First-principles data

According to r²SCAN, Sc$_{4}$Ir$_{3}$In (#123) has a calculated band gap with spin-orbit coupling of 0.00 eV.

According to r²SCAN, V$_{3}$W (#63) has a calculated band gap with spin-orbit coupling of 0.00 eV.

According to r²SCAN, Ir$_{2}$NbGa (#139) has a calculated band gap with spin-orbit coupling of 0.00 eV.

At the r2SCAN+rVV10 level, Ta$_{2}$MoS$_{6}$ (#8) shows a calculated band gap with spin-orbit coupling of 0.00 eV.